{"formula": "K3Tl2RhO6", "sg": "C2/m", "xc": "r²SCAN", "electron mass (at 2° from the normal to the ab plane) [m_e]": 0.63, "electron mass (at 2° from a) [m_e]": 0.78, "electron mass (along b) [m_e]": 0.79}
{"formula": "BaPtGa", "sg": "P2_13", "xc": "r²SCAN", "bulk modulus [GPa]": 58}
{"formula": "tetragonal cesium superoxide", "xc": "GGA-PBE", "lattice constant a [Å]": 4.466, "lattice constant c [Å]": 7.376, "measured": "a = 6.28 Å (tetragonal, powder X-ray diffraction)"}
{"formula": "RhNbO4", "sg": "P2/c", "xc": "r²SCAN", "mean electron mass [m_e]": 0.98}
{"formula": "Na2HoTmSe4", "sg": "P2/m", "xc": "r2SCAN+rVV10", "remark": "4f levels left out", "energy above hull [meV/atom]": 0.0, "density [g/cm³]": 5.88}
{"formula": "Ga7AlP8", "sg": "F-43m", "case": "interstitial P (P_i), in the growth that favours it most", "xc": "r2SCAN with HSE06 band edges", "formation energy with Fermi level in mid gap [eV]": 3.56}
{"formula": "Sr2Ag2Sn3", "sg": "Cmcm", "case": "119Sn Mössbauer effect", "xc": "r²SCAN", "mean isomer shift against CaSnO3 or SnO2 [mm/s]": 1.98}
{"formula": "selenium(IV) oxide", "sg": "Pmc2_1", "case": "+2% biaxial strain in the (010) plane", "xc": "LDA", "mean electron mass [m_e]": 1.21}
{"formula": "Al3S4", "sg": "C2/m", "xc": "HSE", "calculated band gap [eV]": 0.0}
{"formula": "PrAcAl2O6", "sg": "Fm-3m", "xc": "r²SCAN", "remark": "4f moments left out", "net moment [μB/atom]": 0.0}
{"formula": "Sr2Ca3P4", "sg": "P2_1/c", "xc": "r2SCAN with spin–orbit coupling", "remark": "The undoped crystal's own electrons and holes change the coefficient by 10 μV/K or more up to 10¹⁹ per cm³ at 900 K, and the second set's often at heavier doping and lower temperature too. Those values hang on the gap, and on giving electrons and holes the same relaxation time. r2SCAN usually makes a gap too narrow. HSE06 gives these bands a gap of 1.53 eV", "undoped conductivity over relaxation time (600 K) [×10¹⁸ per Ω m s]": 0.00051, "undoped conductivity over relaxation time (900 K) [×10¹⁸ per Ω m s]": 0.030}
{"formula": "layered lithium cobaltate", "sg": "R-3m", "xc": "rVV10", "elastic constant C33 [GPa]": 218, "elastic constant C44 [GPa]": 53.7, "elastic constant C66 [GPa]": 121}
{"formula": "PuP2O6F2", "sg": "C2/m", "xc": "r2SCAN+rVV10", "hole mass within layers [m_e]": 1.5, "hole density of states mass [m_e]": 2.8, "effective density of valence states at 300 K [per cm³]": 1.2e+20, "distance to the next valence band of its spin [eV]": 0.19, "distance to the valence top of the other spin [eV]": 0.90}
{"formula": "Ca3In2Si3O12", "sg": "Ia-3d", "xc": "r²SCAN", "remark": "without LO-TO splitting", "top optical phonon [cm-1]": 984}
{"formula": "Cs4RbCuSb2", "sg": "R-3m", "case": "+2% uniaxial strain along [1-100], other dimensions held", "xc": "GGA-PBEsol", "mean electron mass [m_e]": 0.19}
{"formula": "CaLa3Co", "sg": "Pm-3m", "xc": "r²SCAN", "mean Bader charge (Ca) [e]": 0.56, "mean Bader charge (La) [e]": 0.40, "mean Bader charge (Co) [e]": -1.76}
{"formula": "Hg2BeTe3 (0 1 0) surface", "sg": "Cmc2_1", "xc": "r2SCAN+rVV10", "surface energy [J/m2]": 0.3}
{"formula": "Cu6AuSi", "sg": "P-6m2", "xc": "r²SCAN", "volume [Å³/atom]": 12}
{"formula": "Na2BaO (1 1 3) surface", "sg": "P4/nmm", "xc": "r²SCAN", "surface energy [J/m2]": 0.3}
{"formula": "RhIrPt2", "sg": "I-4m2", "xc": "r²SCAN", "resistivity times mean free path along worst axis [×10⁻¹⁶ Ω m²]": 7.40}
{"formula": "Pr4C2Cl5", "sg": "Immm", "xc": "r²SCAN", "electron phonon coupling lambda": 0.42, "three lowest branches share of lambda [%]": 38, "superconducting temperature without 4f moments [K]": 0.25, "superconducting temperature anisotropic without 4f moments [K]": 0.40, "superconducting temperature by McMillan's formula without 4f moments [K]": 0.30, "superconducting temperature by Allen and Dynes formula without 4f moments [K]": 0.30}
{"formula": "Sr6Al2O", "sg": "Fm-3m", "xc": "MACE-MPA-0 (machine-learned potential)", "volume [Å³/atom]": 33}
{"formula": "CrPt", "sg": "P4/mmm", "case": "-3% uniaxial strain along [001]", "xc": "mBEEF", "density of states within about 0.4 eV of the Fermi level [states/eV per atom]": 1.023, "largest spin moment on one atom [μB]": 2.876, "energy relative to the unstrained cell [meV/atom]": 12.26, "uniaxial stress, positive in tension [GPa]": -8.590, "measured": "unstrained CrPt (CuAuI type, P4/mmm): ordered moment = 2.24 μB (for Cr, 300 K, atomically ordered)"}
{"formula": "MgAg4Sn", "sg": "Cmmm", "xc": "r²SCAN", "field gradient Vzz (Mg) [×10²¹ V/m²]": -0.29, "field gradient's asymmetry (Mg)": 0.47, "quadrupole coupling size (Mg) [MHz]": 1.41, "highest NQR line (Mg) [MHz]": 0.406, "field gradient Vzz (Sn) [×10²¹ V/m²]": 7.14, "field gradient's asymmetry (Sn)": 0.02}
{"formula": "GeNb2O6", "sg": "C2/c", "case": "valence-band holes", "xc": "r2SCAN with spin–orbit coupling", "Seebeck coefficient at 300 K (doping 1e+18 per cm³) [μV/K]": 632, "Seebeck coefficient at 300 K (doping 1e+19 per cm³) [μV/K]": 434, "Seebeck coefficient at 300 K (doping 1e+20 per cm³) [μV/K]": 238, "Seebeck coefficient at 300 K (doping 1e+21 per cm³) [μV/K]": 70}
{"formula": "P63/mmc V2AlC(0001) on P63/mmc ZrNi3(0001)", "xc": "r2SCAN+rVV10", "work of separation [J/m²]": 4.62, "shortest distance across [Å]": 2.31, "contact potential [eV]": 0.16}
{"formula": "SrCa3Ge2", "sg": "Pmc2_1", "case": "substitutional Li on the Sr site (LiSr)", "xc": "r2SCAN with HSE06 band edges", "transition level above valence band (0/-1) [eV]": 0.01, "transition level below conduction band (0/-1) [eV]": 0.81}
{"formula": "RhNiSi2", "sg": "P4mm", "case": "Cu substituting for Ni, 1 in 8", "xc": "GGA-PBEsol", "substitution energy [eV]": 0.7}
{"formula": "Heusler Ru2CrGe", "xc": "r²SCAN", "distance to the next valence band of its spin [eV]": 0.11}
{"formula": "Zr2Ni", "sg": "Pnma", "xc": "r²SCAN", "states at the Fermi level [per eV per atom]": 0.73}
{"formula": "Na2CoGa2O6", "sg": "C2/m", "xc": "r2SCAN+U shifted to the HSE06 gap", "onset of direct absorption at 1 per μm [eV]": 3.41, "calculated onset above band gap [eV]": 0.30, "onset of direct absorption at 10 per μm [eV]": 3.51, "direct absorption at 589 nm [per μm]": 0.00, "efficiency of an ideal solar cell 0.5 μm thick by direct absorption [%]": 1.8}
{"formula": "dicobalt germanide", "sg": "Pnma", "xc": "r²SCAN", "elastic constant (C44) [GPa]": 105, "elastic constant (C55) [GPa]": 69.4, "elastic constant (C66) [GPa]": 85.7}